1. Ag2Au4Sn3 (C2/m): r2SCAN meta-GGA DOS(EF) 0.32 per eV per atom
2. Ga2Pd2YLa (P-3m1): r2SCAN meta-GGA DOS(EF) 0.82 per eV per atom
3. Y2PtAuAl4 (Amm2): r2SCAN meta-GGA DOS(EF) 0.23 per eV per atom
4. ZnCu2Pd3 (P4/mmm): r2SCAN meta-GGA DOS(EF) 0.21 per eV per atom
5. Sn5Se4S (I4/mmm): r²SCAN+rVV10 DOS(EF) 0.013 per eV per atom
6. In7Ni5La (Imm2): r2SCAN meta-GGA DOS(EF) 0.53 per eV per atom
7. GaRh5Ca2B2 (P4/mbm): r2SCAN meta-GGA DOS(EF) 0.28 per eV per atom
8. NbCe6O12 (R-3): r²SCAN+U DOS(EF) 0.94 per eV per atom
9. Ti4HgCdN2 (P-6m2): r2SCAN meta-GGA DOS(EF) 0.47 per eV per atom
10. Ag2CuGeS4 (Pmn21): r2SCAN meta-GGA DOS(EF) 0.66 per eV per atom
11. AgCuSr2 (Amm2): r2SCAN meta-GGA DOS(EF) 0.59 per eV per atom
12. AuRhV2 (P4/mmm): r2SCAN meta-GGA DOS(EF) 0.83 per eV per atom
13. SrAg7F12 (Cm): r2SCAN meta-GGA DOS(EF) 0.094 per eV per atom
14. Ni3ZnB (P63/mmc): r2SCAN meta-GGA DOS(EF) 0.55 per eV per atom
15. AgZrY (Cmcm): r2SCAN meta-GGA DOS(EF) 0.77 per eV per atom
16. Al4NiCa2Si2 (I4/mmm): r2SCAN meta-GGA DOS(EF) 0.32 per eV per atom
17. Sn2AuAgSe4 (Fmm2): r²SCAN+rVV10 DOS(EF) 0.15 per eV per atom
18. Pd2Si3 (P63/mmc): r2SCAN meta-GGA DOS(EF) 0.24 per eV per atom
19. TiZr8 (I4/mmm): r2SCAN meta-GGA DOS(EF) 1.47 per eV per atom
20. ZnHf3N (C2/m): r2SCAN meta-GGA DOS(EF) 0.30 per eV per atom
21. Zr2NiSrN4 (Cmcm): r2SCAN meta-GGA DOS(EF) 0.14 per eV per atom
22. Al4ZnRu3 (P4/mmm): r2SCAN meta-GGA DOS(EF) 0.28 per eV per atom
23. ThIrIn5 (P4/mmm): r2SCAN meta-GGA DOS(EF) 0.53 per eV per atom
24. Zn13Ni2 (P-1): r2SCAN meta-GGA DOS(EF) 0.26 per eV per atom